Calculated properties

r2SCAN+rVV10 predicts that orthorhombic Br6MgNi in Pnn2, orthorhombic has a density of 4.53 g/cc, a decomposition energy (negative if stable) of 130 meV atom⁻¹ and a cohesive energy of the solid of 2.72 eV per atom.
r2SCAN predicts that rhombohedral Co7H in R-3, rhombohedral has a density of 8.76 g/cc, a cohesive energy of the solid of 4.38 eV per atom and a Fermi-level density of states of 0.59 per eV per atom.
r2SCAN+rVV10 predicts that tetragonal Bi2MgSr in I4/mmm, tetragonal has a density of 6.98 g/cc, a decomposition energy (negative if stable) of 12 meV atom⁻¹, a cohesive energy of the solid of 2.94 eV per atom and a Fermi-level density of states of 0.20 per eV per atom.
r2SCAN gives rhombohedral Ca2Pd9Zn8 in R-3m, rhombohedral a density of 8.21 g/cc, a decomposition energy (negative if stable) of 73 meV atom⁻¹, a cohesive energy of the solid of 3.33 eV per atom and a Fermi-level density of states of 0.26 per eV per atom.